Simulation summary

CaAlZr6N8 in P3m1; DFT (PBEsol); unit cell volume (Z = 1) 191.7 Å³
BaGe2 in R-3m; SCAN; cell volume V (hexagonal axes) 264.9 Å³; number of formula units Z 3